Computed values

Crystal; Symmetry; Theory; Remark; Result
TiNbS2; P-3m1; GGA-PBE; -; magnetic moment 0.00 μB per formula unit
TlPt3O4; Fm-3m; r²SCAN; -; magnetic moment 0.00 μB/formula unit
NiIn2Se4; P1; r²SCAN+rVV10; -; magnetic moment per formula unit 0.00 μB
Mn4Co3Ru; Pmmm; r²SCAN; -; net magnetic moment 15.37 μB per formula unit
LaCoRh; Imma; HISS; not the ground state; total magnetic moment per formula unit 1.90 μB
ZrNb12N; I4/mmm; r²SCAN; -; total spin moment 0.00 μB per formula unit
AlTeI; P21/c; r²SCAN+rVV10; -; total magnetic moment 0.00 μB per formula unit
Li2NiFe2O5; C2/c; r²SCAN+U; -; magnetic moment 0.00 μB/formula unit
Rh2O3; R-3c; r²SCAN+rVV10; -; total moment μ_tot 0.00 μB per formula unit
MnFeN2; I-42d; r²SCAN; -; total spin moment per formula unit 1.0 μB
Mg5Rh6Sb; Immm; r²SCAN; -; total magnetic moment 0.00 μB/formula unit
CdBeS2; Pna21; r²SCAN; -; net magnetic moment 0.00 μB/formula unit
Ca4YO(BO3)3; Cm; r²SCAN; -; total magnetic moment per formula unit 0.00 μB
monoclinic TbO(OH); -; r²SCAN+rVV10; 4f moments left out; total magnetic moment 0.00 μB per formula unit
LaZr3N5; Cm; r²SCAN; -; net moment 0.00 μB/formula unit
Fe2AsSe3; C2/m; r²SCAN; -; total spin moment 0.00 μB/formula unit